Computed values

| Crystal | Space group | Method | Result |
|---|---|---|---|
| IrPt2Cu3 | Pmmm | r²SCAN | conventional cell volume (6 atoms) 80.34 Å³ |
| lithium triniobate | Cm | GGA-PBEsol | conventional cell volume 317.7 Å³; number of atoms in the cell 24 |
| Ca3PbFe12Ti16O48 | R3 | r2SCAN+U | conventional cell volume (hexagonal axes) 2522 Å³; number of formula units Z 3; volume per atom 10.51 Å³ |
| CaTi3O7 | Pnma | r²SCAN | conventional cell volume 583.4 Å³; number of formula units Z 4 |
| KMnP | P63/mmc | r²SCAN | conventional cell volume (6 atoms) 154.7 Å³; volume per atom 25.79 Å³ |
| Au3Zn | I4/mmm | vdW-DF3-opt2 | conventional cell volume (Z = 2) 133.5 Å³ |
| InGaP2 | Cmmm | GFN1-xTB (tight binding) | conventional cell volume 407.2 Å³; number of formula units Z 4 |
| RhAuCu2 | P4/mmm | GGA-PBEsol | conventional cell volume (Z = 1) 54.27 Å³ |
| K2Co2O5 | C2/m | r2SCAN+U | conventional cell volume (Z = 2) 265.7 Å³ |
| MgHg3S3Se | Pm | PET-MAD-S 1.6 (machine-learned potential) | conventional cell volume 209.1 Å³; number of formula units Z 1; volume per atom 26.14 Å³ |
| LaAsP2 | C2/m | GGA-PBE | conventional cell volume (Z = 4) 350.9 Å³ |
| Mg3Rh2CuIn3 | P-62m | PET-OMat-S (machine-learned potential) | conventional cell volume (Z = 1) 162.3 Å³; volume per atom 18.03 Å³ |
| TaNb2WO8 | Imm2 | r2SCAN+D3(BJ) | conventional cell volume 287.6 Å³; number of atoms in the cell 24 |
| CaInNO | Pca21 | HSE | conventional cell volume (Z = 4) 266.6 Å³ |
| skutterudite cobalt triarsenide | Im-3 | r2SCAN0 | conventional cell volume (Z = 8) 540.5 Å³ |
| HfPt2Te6 | C2/m | PBE+D3(BJ) | conventional cell volume 475.9 Å³; number of atoms in the cell 18; volume per atom 26.44 Å³ |